Calculated properties

We ran r²SCAN+rVV10 on Hf4NbVSe6Te6 (space group P1, #1) and found that its unit cell volume (Z = 1) is 489.9 Å³. When RuPt3GeSi3 (space group R3) is calculated with MACE-MPA-0 (machine-learned potential), the volume of the unit cell (hexagonal axes, 24 atoms) is 345.1 Å³. We ran rev-vdW-DF2 on In2PCl (space group P-6m2, #187) and found that its unit-cell volume is 271.3 Å³ and its number of formula units Z is 2. We ran GGA-PBEsol on YGeBi (space group Cmcm, #63) and found that its unit cell volume is 296.3 Å³, its number of atoms in the cell is 12 and its volume per atom is 24.70 Å³. When Mn2Co4SnPb (space group P4/mmm, #123) is calculated with r²SCAN+rVV10, the conventional cell volume is 107.4 Å³, the number of formula units Z is 1 and the volume per atom is 13.43 Å³. When GeSiCSn (space group R3m) is calculated with PET-OMAD-S (machine-learned potential), the unit cell volume (hexagonal axes) is 219.8 Å³, the number of atoms in the cell is 12 and the volume per atom is 18.32 Å³. We ran DFT-LDA on Cu3FeS4 (space group P-43m, #215) and found that its unit cell volume (8 atoms) is 138.5 Å³ and its volume per atom is 17.32 Å³. We ran SevenNet-l3i5+D3(BJ) (machine-learned potential) on Na3LiC2O6 (space group P-6m2, #187) and found that its conventional cell volume is 144.4 Å³ and its number of formula units Z is 1.